DFT results

* cubic NaFe4Sb12 (space group Im-3, #204): r2SCAN unit cell volume (34 atoms) 774.8 Å³, volume per atom 22.79 Å³
* rock-salt zinc telluride: PET-OMAD-S (machine-learned potential) unit cell volume (Z = 4) 181.4 Å³